We ran DFT-r2SCAN on rocksalt cerium nitride (CeN) and found that its energy above the ground-state hull is 0.0 meV/atom, its cohesive energy of the solid is 6.08 eV per atom, its DOS(EF) is 0.88 per eV per atom, its band-structure Sommerfeld coefficient γ_band is 4.16 mJ/(mol K²) and its crystal density is 7.81 g/cc. Experiment gives it a cohesive energy of 293 kcal/mol (six-coordinate structure), a Sommerfeld coefficient of 8.3 mJ/(mol K²) (quoted value) and a density of 7.89 g/cm³.